First-principles data

compound & symmetry & system & method & remark & ΔE_sub [eV] \\
\hline
tetragonal Nb4Mo5 & No. 139 & niobium-site vanadium, 1 in 12 & r2SCAN+rVV10+SOC & doubtful: it includes the strain energy of another functional's geometry & 0.14 \\
hexagonal Zr5Si3N & No. 193 & zirconium-site hafnium (8-fold site), 1 in 20 & AM05 & doubtful: it includes the strain energy of another functional's geometry & 0.06 \\
monoclinic In3AlN3As & No. 6 & arsenic-site tellurium, 1 in 4 & r2SCAN & - & 0.69 \\
CuAl2-type FeGe2 & - & germanium-site sodium, 1 in 16 & PET-OMat-S (machine-learned potential) & - & 0.90 \\
cubic SrCa3Mg & No. 221 & strontium-site scandium, 1 in 6 & PET-OMat-S (machine-learned potential) & - & 0.43 \\
monoclinic RaS2 & No. 15 & sulfur-site oxygen, 1 in 16 & GAM & doubtful: it includes the strain energy of another functional's geometry & -0.37 \\
monoclinic B6As5Sb & No. 6 & boron-site aluminum (site 6 of 6), 1 in 24 & MS0 & doubtful: it includes the strain energy of another functional's geometry & 0.53 \\
kagome KV3Sb5 & - & antimony-site indium (3-fold site), 1 in 15 & r2SCAN & - & 0.39 \\
hexagonal Ti4SnBiN2 & No. 187 & bismuth-site arsenic, 1 in 4 & HSE06 & doubtful & -1.34 \\
tetragonal ZrIrGa5 & No. 123 & gallium-site lithium (12-fold site), 1 in 20 & r2SCAN+SOC & doubtful & -0.44 \\
orthorhombic In2Ga3AlAs6 & No. 25 & arsenic-site selenium (site 4 of 4), 1 in 12 & LDA & doubtful: it includes the strain energy of another functional's geometry & 0.02 \\
rhombohedral Sr4HgPb2 & No. 166 & strontium-site lutetium (7-fold site), 1 in 16 & HSE06 & - & 0.62 \\
double perovskite Ba2YSbO6 & No. 225 & antimony-site bismuth, 1 in 4 & r2SCAN & - & 2.95 \\
rhombohedral LaIr2CoAl4 & No. 166 & iridium-site iron, 1 in 8 & PET-OMat-S (machine-learned potential) & - & 1.76 \\
orthorhombic ordered Mg0.5Zn0.5O & No. 65 & oxygen-site fluorine (site 3 of 4), 1 in 12 & PBEsol & - & 1.01 \\
orthorhombic ordered Mg0.75Cd0.25O & No. 65 & oxygen-site nitrogen (next to 1 Cd and 5 Mg), 1 in 16 & LDA & doubtful: it includes the strain energy of another functional's geometry & 5.27 \\
Y4Rh & I-42d & Co substituting for Rh, 1 in 6 & r2SCAN & doubtful & 1.78 \\
tetragonal InSn3 & No. 139 & indium-site silver, 1 in 9 & PBEsol & - & 0.31 \\
stannite Cu2HgSiTe4 & I-42m & W substituting for Hg, 1 in 4 & OFR2 & doubtful: it includes the strain energy of another functional's geometry & 3.30 \\
cubic Mg3N2 & No. 206 & magnesium-site tungsten, 1 in 24 & r2SCAN & - & 4.61 \\
triclinic ordered Sn0.25Ge0.5625Si0.1875 & No. 1 & germanium-site indium (site 7 of 9), 1 in 18 & PBEsol & doubtful & 0.55 \\
rhombohedral Y8P3Te4Se & No. 166 & yttrium-site zirconium (next to 3 P and 3 Te), 1 in 16 & PBEsol & - & 1.02 \\
monoclinic Sn4Ge3Si5 & No. 6 & tin-site magnesium (next to 2 Si and 2 Sn), 1 in 8 & r2SCAN & doubtful & 0.50 \\
ScZrRh2 & P4/mmm & W substituting for Sc, 1 in 8 & PBEsol & - & 2.60 \\